Computed values

At the LDA level, ordered Zr0.5Ti0.5V2Ge2 (P4/m, No. 83) (remark: doubtful: it includes the strain energy of another functional's geometry) shows a mixing energy relative to TiV2Ge2 and ZrV2Ge2 in the P4/mbm structure of 7.793 meV per atom.